## La3Rh4Sn13 [Pm-3n]
r²SCAN results
states at Fermi level with spin-orbit coupling: 0.30 per eV per atom

## orthorhombic IrSn₄Y₂ [Amm2, no. 38]
r²SCAN results
states at Fermi level with spin-orbit coupling: 0.45 per eV per atom

## orthorhombic Mg₂PtSr [Cmcm, no. 63]
r²SCAN results
states at Fermi level with spin-orbit coupling: 0.52 per eV per atom

## La3CBi [Cmmm]
r2SCAN+rVV10 results
states at Fermi level with spin-orbit coupling: 0.67 per eV per atom

## Ti2Co3Sn [P-3m1]
r²SCAN results
states at Fermi level with spin-orbit coupling: 0.26 per eV per atom

## CePrSbO2 [I4mm]
r²SCAN results
remark: 4f levels left out
states at Fermi level with spin-orbit coupling: 0.52 per eV per atom

## monoclinic Au₂YZn₃ [C2/m, no. 12]
r²SCAN results
states at Fermi level with spin-orbit coupling: 0.38 per eV per atom

## monoclinic Ba₄InSn [C2/c, no. 15]
r²SCAN results
states at Fermi level with spin-orbit coupling: 0.43 per eV per atom